Computed values

Li2In2GeSe6 in Cc, no. 9 / r2SCAN+rVV10 / m_e*: 0.35 m₀
RaAc2Sn2GeO10 in P4/mmm / DFT-r2SCAN / m_e*: 0.27 m₀
zinc-blende beryllium telluride, uniaxial [111] strain of +2%, laterally clamped / PW91 / m_e*: 0.38 m₀
Mg2CdHgI8 in Pm, no. 6 / PBE+D3(BJ) / m_e*: 0.37 m₀
Cs2SeCl6 (cesium hexachloroselenate) in Fm-3m, no. 225 / DFT (LDA) / m_e*: 0.59 m₀
Rb3KI4 in Pm-3m, no. 221 / DFT-PBEsol / m_e*: 0.33 m₀
Ga7AlN8 in Cm, no. 8, uniaxial [010] strain of -1.5% / DFT (LDA) / m_e*: 0.18 m₀
LiSiTaO5 in C2/c / DFT-PBEsol / m_e*: 1.09 m₀